Computed values

According to r2SCAN, the Zr-Au-In compound Zr2Au6In [C2/m] has a volume-normalized absorption cross section of a small nanosphere in water (400–700 nm) of 13 μm²/μm³ and a volume-normalized absorption cross section of a small nanosphere in water (700–1350 nm) of 4.7 μm²/μm³. According to r2SCAN+rVV10, Ca4BiAsN [Cmcm] has a volume-normalized absorption cross section of a small nanosphere in water (400–700 nm) of 1.7 μm²/μm³ and a volume-normalized absorption cross section of a small nanosphere in water (700–1350 nm) of 19 μm²/μm³. According to r2SCAN, the Ba-Rh-Pd-Ga compound Ba2RhPdGa6 [R-3m] has a volume-normalized absorption cross section of a small nanosphere in water (400–700 nm) of 16 μm²/μm³ and a volume-normalized absorption cross section of a small nanosphere in water (700–1350 nm) of 4.9 μm²/μm³. At the r2SCAN level, MgPtZn [Imma] shows a volume-normalized absorption cross section of a small nanosphere in water (400–700 nm) of 25 μm²/μm³ and a volume-normalized absorption cross section of a small nanosphere in water (700–1350 nm) of 4.8 μm²/μm³.